Simulation summary

Compound & Space group & System & Method & Remark & Result \\
\hline
Ca₂Cu₃As₄ & Ibam, no. 72 & - & r2SCAN & - & volume per atom 18.8 Å³/atom \\
NpF₄ (neptunium tetrafluoride) & C2/c, no. 15 & - & r2SCAN & - & electron effective mass me* at 17° from the (001) normal 15 m_e; me* along b 25 m_e \\
Y6Pd5Zn & Cmmm & - & r2SCAN & - & N(EF) 0.64 per eV per atom \\
Pu₃As₂N₂ & C2/m, no. 12 & - & r2SCAN & - & volume per atom 19.7 Å³/atom \\
Ca₃Cr₃(PO₄)₄ & P1̄, no. 2 & - & r²SCAN+U & - & hole effective mass along c 4.5 m_e \\
FeRh₂S₄ & Fd3̄m, no. 227 & (100) slab, Fe-terminated, with 2 S beneath & r2SCAN & - & vacuum work function 5.19 eV \\
KVO₂(SeO₄)·3H₂O & P2₁, no. 4 & holes & r²SCAN + SOC & The holes are so heavy that they may hop rather than move in bands, which the calculation assumes & Seebeck coefficient at 600 K and a carrier concentration of 1e+18 cm⁻³ 800 μV/K; Seebeck coefficient at 600 K and a carrier concentration of 1e+19 cm⁻³ 602 μV/K; Seebeck coefficient at 600 K and a carrier concentration of 1e+20 cm⁻³ 403 μV/K; Seebeck coefficient at 600 K and a carrier concentration of 1e+21 cm⁻³ 199 μV/K \\
SrZrO₃ (SZO) & Cmcm, no. 63 & holes & r²SCAN + SOC & - & Seebeck coefficient at 600 K and a carrier concentration of 1e+18 cm⁻³ 812 μV/K; Seebeck coefficient at 600 K and a carrier concentration of 1e+19 cm⁻³ 614 μV/K; Seebeck coefficient at 600 K and a carrier concentration of 1e+20 cm⁻³ 416 μV/K; Seebeck coefficient at 600 K and a carrier concentration of 1e+21 cm⁻³ 230 μV/K \\
NaMoIn₂F₆ & Fm3̄m, no. 225 & - & HISS & - & wavenumber of the lowest-lying optical phonon at the Brillouin zone centre (negative if imaginary) -38.55 1/cm \\
B35 iron germanide & - & under uniaxial strain of +0.8% in the [112̄0] direction & MACE-MPA-0 (machine-learned potential) & - & total energy per atom referenced to zero strain 0.605 meV/atom; uniaxial stress σ (positive in tension) 1.690 GPa \\
Rb₂Li₁₄Pb₃O₁₄ & Immm, no. 71 & Hᵢ center, at the allowed chemical potentials that minimize its formation energy & r²SCAN with HSE06 band edges & further charges may be stable & defect formation energy of the +1 charge state for EF at the valence band edge -1.28 eV; defect formation energy of the -1 charge state for EF at the valence band edge 4.59 eV \\
Li₃NbO₄ (lithium orthoniobate) & I4/mmm, no. 139 & at p = 4.5 GPa & PBEsol & - & wavenumber of the lowest-lying optical phonon at the Brillouin zone centre (negative if imaginary) -49.62 1/cm \\
film of Ca₂In on AlN (0001) & - & - & r2SCAN & - & specific interfacial energy 1.22 J/m² \\
Cu₂ScGaO₄ & P3̄m1, no. 164 & self-trapped hole & r2SCAN & - & trapping energy 0.12 eV \\
CaRu4P12 & Im-3 & - & r2SCAN & - & N(EF) 0.20 per eV per atom \\
InGa2Al & R-3m & - & PBEsol & - & c44 -1.24 GPa; direction-averaged Drude plasma frequency 10.49 eV; bare in-plane plasma frequency ωp,ab 10.39 eV; intraband plasma frequency ωp (E ∥ c) 10.69 eV; (ρλ)_avg over directions 6.388 10⁻¹⁶ Ω m²; in-plane ρ0 × λ (⊥ c) 6.578 10⁻¹⁶ Ω m² \\
MoTe₂ (molybdenum ditelluride) & P6̄m2, no. 187 & - & r²SCAN+rVV10 and r²SCAN & - & Froehlich coupling parameter of the electron polaron 0.071; electron-polaron binding energy Eb 2.2 meV; m*_pol (electron) 0.57 m_e; average LO phonon energy 31 meV \\
LaSc₂Al₃ & P4/mmm, no. 123 & - & r2SCAN & - & first-neighbor distance r(Sc–Al) 2.92 Å; first-neighbor distance r(La–Al) 3.30 Å \\
SrMgSi & P4/nmm, no. 129 & - & vdW-DF-cx & - & theoretical density 3.05 g/cm³; ΔE vs. competing phases -56 meV/atom; total density of states (TDOS) at EF 0.06 per eV per atom \\
BaHo2O4 & Pnma & - & r2SCAN & - & incompressibility 130 GPa \\
Sc₆Co₂Si & Immm, no. 71 & - & r2SCAN & - & theoretical density 4.04 g/cm³; ΔE vs. competing phases 37 meV/atom; cohesive energy 4.59 eV per atom; total density of states (TDOS) at EF 0.45 per eV per atom \\
GaAs₀.₆₂₅P₀.₃₇₅/Al₀.₆₈₇₅Ga₀.₃₁₂₅P heterojunction, strained to GaP (001) & - & - & HSE06 + SOC & - & CBO (Al₀.₆₈₇₅Ga₀.₃₁₂₅P − GaAs₀.₆₂₅P₀.₃₇₅) -0.407 eV; VBO (GaAs₀.₆₂₅P₀.₃₇₅ − Al₀.₆₈₇₅Ga₀.₃₁₂₅P) 0.892 eV; calculated band gap Eg of GaAs₀.₆₂₅P₀.₃₇₅ 1.718 eV; calculated band gap Eg of Al₀.₆₈₇₅Ga₀.₃₁₂₅P 2.203 eV \\
WMo3Se8 & P-6m2 & - & r²SCAN+rVV10 shifted to the HSE06 gap & - & calculated blueshift of the absorption onset from the bandgap 0.45 eV; lowest photon energy with direct absorption coefficient α_dir ≥ 10 μm⁻¹ 1.98 eV; direct-transition absorption coefficient α(589 nm) 13 per μm; ideal solar cell efficiency η (thickness L = 0.5 μm, direct absorption) 19.7 % \\
a-Si–Ca–Ti–Al–O (20.8 at.% Si, 5.7 at.% Ca, 5.4 at.% Ti, 3.9 at.% Al and 64.1 at.% O) & - & - & r²SCAN+rVV10 & a learned potential made the glass & ε∞ 2.72; static dielectric constant (electronic + ionic) 7.20 \\